Simulation summary

With r2SCAN+rVV10, we obtain for Ge3F8 [P21/c] a mean atomic volume of 13.0 A^3/atom.

With r²SCAN, we obtain for MgAuIn [P-62m] a mean atomic volume of 20.2 A^3/atom.

Calculations on CoAl4 [Cmmm] with r²SCAN yield a mean atomic volume of 14.9 A^3/atom.

With r2SCAN+SOC, we obtain for Sn2CGe [P63mc] a mean atomic volume of 22.0 A^3/atom.